Computed values

Crystal	Space group	System	Theory	Remark	Result
MnGa2	P4/mmm	(001) facet	r²SCAN	-	work function 4.52 eV
VFe	Pm-3m	-	r²SCAN	-	vibrational free energy (50 K) 39 meV/atom; vibrational free energy (100 K) 37 meV/atom; vibrational free energy (200 K) 24 meV/atom; vibrational free energy (298 K) 1 meV/atom; vibrational free energy (600 K) -112 meV/atom; vibrational free energy (1000 K) -320 meV/atom
Rb2PuTa2O7	I4/mmm	-	r²SCAN+U	-	plasma frequency 2.03 eV; rms Fermi velocity 2.50 ×10⁵ m/s; resistivity times mean free path 49.9 ×10⁻¹⁶ Ω m²; lowest plasma frequency 0.02 eV; highest plasma frequency 2.48 eV; resistivity times mean free path along best axis 33.2 ×10⁻¹⁶ Ω m²
KCuAm2Se4	Cmcm	-	r²SCAN+rVV10	-	sizes of spin moments (with spin-orbit coupling, Cu) 0.13 μB; sizes of spin moments (with spin-orbit coupling, Am) 5.82 μB; net spin moment (with spin-orbit coupling) 11.72 μB per formula unit
GaIn6N2As5	R3m	-	PET-OMat-S (machine-learned potential)	without LO-TO splitting	top optical phonon 536 cm⁻¹
BaMg(CO3)2	R-3c	holes	HSE06 + spin-orbit coupling	-	highest power factor over relaxation time (300 K) 7.2 ×10¹⁰ W/(m K² s); highest power factor over relaxation time (600 K) 18 ×10¹⁰ W/(m K² s); highest power factor over relaxation time (900 K) 27 ×10¹⁰ W/(m K² s)
Rb2ThF6	P-62m	-	r²SCAN	-	highest phonon frequency 453 cm-1; mean phonon frequency 203 cm-1; Debye temperature of the mean phonon frequency 390 K; widest phonon gap 14 cm-1; zero point energy 37.8 meV/atom; isochoric specific heat at 298 K 0.394 J/(g K)
BaPt2P2	I4/mmm	-	r²SCAN	-	width of hyperbolic range 0.00 eV; mean interband ε2 from 800 to 2500 nm 16
Sr2ZnBiP	P21/m	holes	HSE06 + spin-orbit coupling	-	Seebeck coefficient at 900 K (doping 1e+18 per cm³) 310 μV/K; Seebeck coefficient at 900 K (doping 1e+19 per cm³) 280 μV/K; Seebeck coefficient at 900 K (doping 1e+20 per cm³) 127 μV/K
Ca2GaRhO5	Cmc21	-	r²SCAN	-	mean Bader basin volume (Ca) 11.4 Å³; mean Bader basin volume (Ga) 7.9 Å³; mean Bader basin volume (Rh) 12.4 Å³; mean Bader basin volume (O) 12.5 Å³
CaMgGa2	P4/mmm	-	r²SCAN	-	colour CIELAB (L*) 89; colour CIELAB (a*) 0.00; colour CIELAB (b*) 19; colour CIELAB (C*) 19
CaAgBr4	P21/c	-	r²SCAN+rVV10	-	energy of formation -1.27 eV per atom